DFT results

Compound & Space group & Case & Functional & Result \\
\hline
B1 PbS & - & aluminum in an interstitial position (Al_i) & the study of a defect (r2SCAN+rVV10, against HSE06's band edges) & defect formation energy for a midgap Fermi level, minimized over the allowed atomic chemical potentials 1.19 eV; formation energy of the interstitial with the Fermi level at midgap, referenced to the pure element -0.09 eV \\
BaSn3O4 & P-62c & interstitial Ni & the study of a defect (r2SCAN, against HSE06's band edges) & defect formation energy for a midgap Fermi level, minimized over the allowed atomic chemical potentials 2.00 eV; interstitial incorporation energy of nickel from its elemental phase, with the Fermi level at the centre of the band gap 1.58 eV \\